At the DFT-r2SCAN level, Y6Ru2Bi in Immm, orthorhombic shows a worst-axis resistivity scaling figure of merit ρ_0 × λ of 50.1 ×10⁻¹⁶ Ω m² and a degree of spin polarization of the current of -8 %.
According to DFT-r2SCAN, delafossite YCuO2 in R-3m has a volume of 15 Å³/atom.
At the DFT-r2SCAN level, Sr2Mg4GaSn3 in P-4m2, tetragonal shows an Im ε_inter at ħω = 0.5 eV of 16, an Im ε_inter at ħω = 0.75 eV of 9.4, an Im ε_inter at ħω = 1 eV of 12, an Im ε_inter at ħω = 1.25 eV of 11, an Im ε_inter at ħω = 1.5 eV of 12 and an Im ε_inter at ħω = 2 eV of 13.
According to DFT-r2SCAN, Hf2Nb2Al3 in P6/mmm, hexagonal has an unscreened Drude plasma frequency ħω_p of 3.81 eV, an unscreened plasma energy (minimum over polarisation directions) of 3.66 eV, a lowest-energy plasmon of 18.44 eV, a LSPR quality factor −ε′/ε″ (λ = 633 nm) of 0.11, a solar-weighted absorptance of an optically thick sample of 37 % and a visible transmittance T_vis at a film thickness of 10 nm of 17 %.